{"formula": "delafossite copper aluminum dioxide", "sg": "R-3m", "case": "(11-20) in-plane biaxial strain of -3%, no out-of-plane cell relaxation", "xc": "DFT (LDA)", "calculated minimum direct energy gap [eV]": 2.504}
{"formula": "VIn3O7", "sg": "Cmcm", "xc": "hybrid DFT (HSE06)", "calculated Eg [eV]": 2.7}
{"formula": "HgAs2", "sg": "C2/m", "xc": "r2SCAN+D4", "exfoliation energy (E_exf) [meV Å⁻²]": 28.0}
{"formula": "KH3Se2O8", "sg": "P21/c", "case": "V_{H} defect, 4e (0.23, 0.57, 0.5), μi from equilibrium with the host's decomposition phases", "xc": "r2SCAN with HSE06 band edges", "formation energy ΔEf with the Fermi level at the center of the bandgap [eV]": 0.19}
{"formula": "Hf2CoSb", "sg": "P21/m", "xc": "DFT (r2SCAN)", "relative change in magnetic moment per unit volumetric strain, (dM/M)/(dV/V)": 4.68, "B [GPa]": 123}
{"formula": "ZnCu2SiTe2S2", "sg": "Fmm2", "xc": "DFT (r2SCAN)", "∂Eg/∂p [meV/GPa]": 15.4, "calculated change in band gap per unit volumetric strain [eV]": -1.02, "calculated dE_g^dir/d ln V [eV]": -1.02, "B [GPa]": 66.6}
{"formula": "Au2TlNaTe2", "sg": "P-3m1", "xc": "r2SCAN+rVV10", "solar absorptance at zero transmittance [%]": 64, "T_vis of a 10 nm film [%]": 41, "width of the hyperbolic region [eV]": 0.00, "average interband ε₂ between 800 and 2500 nm": 8.6}
{"formula": "Al4In2YNd", "sg": "P4/mmm", "xc": "DFT (r2SCAN)", "bulk modulus K [GPa]": 69}